First-principles data

Task: estimate the PET-OMAD-S (machine-learned potential) result for thallium tetrachlorozincate (P2_1).
Answer: unit cell volume 398.6 Å³ and number of atoms in the cell 14

Task: estimate the r2SCAN+rVV10 result for CaTaVO6 (P1).
Answer: unit cell volume (9 atoms) 115.2 Å³

Q: What does r²SCAN give for AgSbSSe (R3m)?
A: The volume of the unit cell (hexagonal axes) is 336.1 Å³ and the number of atoms in the cell is 12.

Q: What does SCAN+rVV10 give for SrPdAl3 (Fmm2)?
A: The volume of the unit cell (Z = 4) is 409.9 Å³ and the volume per atom is 20.49 Å³.

Q: What does r2SCAN+D3(BJ) give for NpSeO5 (P21/m)?
A: The volume of the conventional unit cell (14 atoms) is 207.1 Å³.

Q: What does PBEsol give for KHg2InSe4 (potassium mercury indium selenide) (I222)?
A: The unit-cell volume (Z = 2) is 481.3 Å³ and the volume per atom is 30.08 Å³.

Q: What does r2SCAN+rVV10 give for Bi2Mn3Se6 (C222)?
A: The volume of the conventional unit cell (22 atoms) is 594.7 Å³ and the volume per atom is 27.03 Å³.

Task: estimate the r2SCANh result for Mg2Zn3S3O2 (P1).
Answer: unit cell volume 164.4 Å³, number of formula units Z 1 and volume per atom 16.44 Å³

Task: estimate the r²SCAN result for iron(III) tantalate (I-4m2).
Answer: unit cell volume (Z = 2) 147.6 Å³

Task: estimate the r2SCAN+SOC result for intermetallic MgCuInSn (P3m1).
Answer: conventional cell volume 87.76 Å³ and number of formula units Z 1

Task: estimate the PBEsol result for VRu8 (I4/mmm).
Answer: unit-cell volume (18 atoms) 240.4 Å³

Task: estimate the HSE06 result for HgZnS2 (mercury zinc sulfide) (R3m).
Answer: volume of the conventional unit cell (hexagonal axes) 274.1 Å³ and number of formula units Z 3

Task: estimate the r²SCAN result for Ca2Rh3PtSb4 (calcium rhodium platinum antimonide) (P-4m2).
Answer: unit cell volume 216.2 Å³ and number of formula units Z 1

Task: estimate the r2SCAN+rVV10 result for hcp cobalt (P6_3/mmc).
Answer: unit cell volume 21.04 Å³ and number of atoms in the cell 2

Q: What does r2SCAN+rVV10 give for KNa2AgBr4 (potassium sodium silver bromide) (Cmcm)?
A: The cell volume V is 911.4 Å³, the number of atoms in the cell is 32 and the volume per atom is 28.48 Å³.

Q: What does r²SCAN give for Eu2Nb5O9 (europium niobium oxide) (P4/mmm)?
A: The volume of the unit cell is 206.6 Å³, the number of atoms in the cell is 16 and the volume per atom is 12.91 Å³.

Task: estimate the HSE06 result for Cs2PoAt6 (Fm-3m).
Answer: unit cell volume (36 atoms) 1872 Å³

Q: What does r2SCAN+rVV10 give for K29Li3Si32 (potassium lithium silicide) (R-3)?
A: The volume of the conventional unit cell (hexagonal axes) is 5848 Å³, the number of formula units Z is 3 and the volume per atom is 30.46 Å³.

Q: What does LDA give for HfZrMoN2 (hafnium zirconium molybdenum nitride) (R3m)?
A: The cell volume V (hexagonal axes) is 188.5 Å³ and the number of formula units Z is 3.

Q: What does r2SCAN+rVV10 give for 2H-tantalum ditelluride?
A: The unit cell volume (6 atoms) is 165.6 Å³.

Task: estimate the SCAN+rVV10 result for Lu2AsTe (R3m).
Answer: unit cell volume (hexagonal axes) 295.4 Å³ and number of atoms in the cell 12

Q: What does rMS-RPBEl give for intermetallic ScMnRhPt (F-43m)?
A: The unit cell volume is 253.8 Å³ and the number of formula units Z is 4.

Q: What does MACE-MPA-0 (machine-learned potential) give for CaCu4Zn2 (I4/mmm)?
A: The conventional cell volume is 213.9 Å³ and the number of formula units Z is 2.

Task: estimate the PBEsol result for Ca2ZrS2Se2 (I4/mmm).
Answer: unit cell volume 351.4 Å³ and number of formula units Z 2

Q: What does WC give for dhcp Al (P63/mmc)?
A: The conventional cell volume is 65.37 Å³ and the number of atoms in the cell is 4.

Task: estimate the r²SCAN result for Ca3SnN (Pm-3m).
Answer: unit-cell volume 116.6 Å³ and number of formula units Z 1

Q: What does r2SCAN0 give for Sr23Hf4RuO32 (strontium hafnium ruthenium oxide) (Cmmm)?
A: The unit cell volume is 2018 Å³ and the number of formula units Z is 2.

Q: What does r²SCAN give for TaNbC (tantalum niobium carbide) (P-3m1)?
A: The unit-cell volume (Z = 2) is 83.83 Å³.

Task: estimate the rVV10 result for rock-salt thorium mononitride (Fm-3m).
Answer: unit cell volume (8 atoms) 142.7 Å³ and volume per atom 17.84 Å³

Q: What does PBEsol give for Nb3Se2 (R-3m)?
A: The unit-cell volume (hexagonal axes, 15 atoms) is 271.7 Å³ and the volume per atom is 18.11 Å³.

Q: What does r2SCAN+D4 give for H6Si2O (P2_1)?
A: The unit-cell volume (18 atoms) is 217.4 Å³ and the volume per atom is 12.08 Å³.

Q: What does r2SCAN+rVV10 give for LuNiC2 (lutetium nickel carbide) (Amm2)?
A: The cell volume (8 atoms) is 90.48 Å³ and the volume per atom is 11.31 Å³.